Within r²SCAN, hexagonal AlTa2TiC2 (No. 194) is found to have a cell volume (12 atoms) of 154.9 Å³.
orthorhombic MnBaF4 (No. 36) was studied in r2SCAN+U, where its cell volume equals 382.3 Å³, its number of atoms in the cell equals 24 and its volume per atom equals 15.93 Å³.
Within GGA-PBEsol, orthorhombic Fe4TeSeO12 (No. 65) is found to have a cell volume (36 atoms) of 342.4 Å³.
Within r²SCAN, rhombohedral Ag4CdAs2 (No. 166) is found to have a cell volume (hexagonal axes, 21 atoms) of 396.3 Å³ and a volume per atom of 18.87 Å³.
Within r²SCAN, U2N3 (Ia-3) is found to have a cell volume (Z = 16) of 1233 Å³ and a volume per atom of 15.41 Å³.
trigonal LuScO3 (No. 156) was studied in revPBE, where its cell volume equals 62.42 Å³, its number of atoms in the cell equals 5 and its volume per atom equals 12.48 Å³.
Within PET-OMat-S (machine-learned potential), Hf2Co2Au (P4/mbm) is found to have a cell volume (Z = 2) of 159.2 Å³.
Within GGA-PBEsol, tetragonal HgAg (No. 129) is found to have a cell volume of 76.40 Å³, a number of atoms in the cell of 4 and a volume per atom of 19.10 Å³.
Mg2AuIn (P4/mmm) was studied in GGA-PBEsol, where its cell volume (4 atoms) equals 77.50 Å³ and its volume per atom equals 19.37 Å³.
Within HSE, cubic antiperovskite Mg3NSb is found to have a cell volume (Z = 1) of 81.59 Å³ and a volume per atom of 16.32 Å³.
orthorhombic TiHfMgO5 (No. 38) was studied in GGA-PBEsol, where its cell volume equals 390.8 Å³, its number of atoms in the cell equals 32 and its volume per atom equals 12.21 Å³.
Within HSE, cubic HfAg3NaS4 (No. 215) is found to have a cell volume (9 atoms) of 231.7 Å³ and a volume per atom of 25.74 Å³.
Within HSE, tetragonal La2SmO4Br (No. 123) is found to have a cell volume of 155.4 Å³ and a number of formula units Z of 1.
Within r²SCAN, monoclinic Mn2ZrScSi2 (No. 14) is found to have a cell volume (24 atoms) of 392.6 Å³.
Within AM05, tetragonal Ga4Pb (No. 125) is found to have a cell volume of 213.7 Å³ and a number of formula units Z of 2.
Within r²SCAN, ZnGeCS (Pmm2) is found to have a cell volume (Z = 1) of 62.25 Å³.